- Sr₃Mg₂Ga₉ intermetallic (No. 71): r2SCAN reflectance at 450 nm 64 %, reflectance at 550 nm 61 %, reflectance at 633 nm 58 %, reflectance at 650 nm 57 %
- Y₄MgAg₂Au intermetallic (No. 166): r2SCAN reflectance at 450 nm 43 %, reflectance at 550 nm 46 %, reflectance at 633 nm 49 %, reflectance at 650 nm 50 %
- praseodymium iridium phosphide PrIrP (No. 109): r2SCAN reflectance at 450 nm 46 %, reflectance at 550 nm 48 %, reflectance at 633 nm 49 %, reflectance at 650 nm 49 %
- Sc3IrGa5 (P-62m): r2SCAN reflectance at 450 nm 50 %, reflectance at 550 nm 55 %, reflectance at 633 nm 49 %, reflectance at 650 nm 49 %
- yttrium silver tin selenide YAg₂Sn₃Se₆ (No. 12): r2SCAN+rVV10 reflectance at 450 nm 46 %, reflectance at 550 nm 42 %, reflectance at 633 nm 38 %, reflectance at 650 nm 37 %
- nickel platinum telluride NiPtTe₄ (No. 10): r2SCAN+rVV10 reflectance at 450 nm 59 %, reflectance at 550 nm 65 %, reflectance at 633 nm 68 %, reflectance at 650 nm 67 %
- hP12-tungsten diboride: r2SCAN reflectance at 450 nm 43 %, reflectance at 550 nm 47 %, reflectance at 633 nm 54 %, reflectance at 650 nm 56 %
- Th2ScB6C3 (P6/mmm): r2SCAN reflectance at 450 nm 34 %, reflectance at 550 nm 40 %, reflectance at 633 nm 41 %, reflectance at 650 nm 42 %
- Ru₂PdZn₉ intermetallic (No. 123): r2SCAN reflectance at 450 nm 40 %, reflectance at 550 nm 49 %, reflectance at 633 nm 52 %, reflectance at 650 nm 53 %
- tantalum niobium palladium boride TaNbPd₂B₂ (No. 38): r2SCAN reflectance at 450 nm 52 %, reflectance at 550 nm 55 %, reflectance at 633 nm 54 %, reflectance at 650 nm 54 %
- Hf₂TaNi₉ intermetallic (No. 123): r2SCAN reflectance at 450 nm 61 %, reflectance at 550 nm 64 %, reflectance at 633 nm 60 %, reflectance at 650 nm 59 %
- CaYRh₂ intermetallic (No. 225): r2SCAN reflectance at 450 nm 35 %, reflectance at 550 nm 51 %, reflectance at 633 nm 58 %, reflectance at 650 nm 60 %